formula  space group  case  measured  functional  remark  result
TaPtZn  P-62m, No. 189  -  -  r²SCAN  -  states at Fermi level with spin-orbit coupling 0.42 per eV per atom; cohesive energy with spin-orbit coupling 5.23 eV/atom
Ca2MgCu2  C2/c, No. 15  -  -  r²SCAN  metallic, and in good metals electrons carry most of the heat  bulk over shear modulus 2.21; longitudinal sound speed 4.47 km/s; transverse sound speed 2.38 km/s; mean sound speed 2.65 km/s; Debye temperature 278 K; minimum lattice thermal conductivity 0.63 W/(m K)
La5Sn3I  P6_3/mcm, No. 193  selenium-for-iodine substitution, substitution level 1/4  -  r²SCAN  -  substitution energy -1.7 eV
Li2SnP2O7  P-1, No. 2  -  -  r²SCAN  -  energy above hull 29 meV/atom; cohesive energy 5.05 eV/atom; density 3.38 g/cm³; formation energy with spin-orbit coupling -2.289 eV/atom
NiAs-type aluminium arsenide  P6_3/mmc, No. 194  ε_[0001] = +1%, uniaxial  unstrained AlAs (F-43m): density = 3.729 g/cm³ (300 K)  r²SCAN  -  lattice constant a 3.750 Å; lattice constant c 5.961 Å; density 4.663 g/cm³; mean distance to the nearest neighbour 2.628 Å; shortest distance from Al to its first shell of neighbours 2.628 Å; longest distance from Al to its first shell of neighbours 2.628 Å
SrAl3Ge  I4mm  -  -  r²SCAN  -  resistivity times mean free path along worst axis 23.6 ×10⁻¹⁶ Ω m²
hR24-tungsten triboride  -  -  -  r²SCAN  -  field gradient Vzz (W) 7.04 ×10²¹ V/m²; field gradient's asymmetry (W) 0.00; field gradient Vzz (B) 0.64 ×10²¹ V/m²; field gradient's asymmetry (B) 0.28; quadrupole coupling size (B) 0.630 MHz; highest NQR line (B) 0.319 MHz
Li5Mn5O12  C2/m, No. 12  -  -  r2SCAN+U shifted to the HSE06 gap  -  refractive index at 589 nm (nearly perpendicular to the ab plane) 2.09; refractive index at 589 nm (along b) 2.49; refractive index at 589 nm (at 5° from a) 2.57